Computed values

We ran SevenNet-0 (machine-learned potential) on rutile GeO2 (P42/mnm) and found that its volume of the conventional unit cell (6 atoms) is 58.49 Å³ and its volume per atom is 9.748 Å³.

We ran PBE on HfS2O6 (Pa-3) and found that its volume of the conventional unit cell (36 atoms) is 599.7 Å³.

When V3HfP2 (I4mm) is calculated with r2SCAN+SOC, the volume of the conventional unit cell (Z = 2) is 167.3 Å³.

When Zn2Hg2Se3Te (C2) is calculated with r2SCAN, the volume of the conventional unit cell is 436.9 Å³ and the number of formula units Z is 2.

When NiTa (P4/nmm) is calculated with PET-OMat-S (machine-learned potential), the volume of the conventional unit cell (Z = 2) is 58.14 Å³ and the volume per atom is 14.53 Å³.

When Si5C2Ge2Sn (R3m) is calculated with optB88-vdW, the volume of the conventional unit cell (hexagonal axes) is 548.1 Å³ and the number of formula units Z is 3.

When MoSnBaO6 (P312) is calculated with r2SCAN, the volume of the conventional unit cell is 141.2 Å³, the number of formula units Z is 1 and the volume per atom is 15.69 Å³.

When SnHfS3Te (P3m1) is calculated with rev-vdW-DF2, the volume of the conventional unit cell (6 atoms) is 149.2 Å³.

When PtO2N2 (R-3m) is calculated with r2SCAN+rVV10, the volume of the conventional unit cell (hexagonal axes) is 200.9 Å³, the number of atoms in the cell is 15 and the volume per atom is 13.39 Å³.

We ran r2SCAN+U on PuAgF6 (P-31c) and found that its volume of the conventional unit cell (Z = 2) is 292.2 Å³ and its volume per atom is 18.26 Å³.

We ran LDA on SiSn (P-6m2) and found that its volume of the conventional unit cell is 103.2 Å³ and its number of atoms in the cell is 4.

We ran EAM (force field) on Pt3W (I4/mmm) and found that its volume of the conventional unit cell is 127.1 Å³ and its number of formula units Z is 2.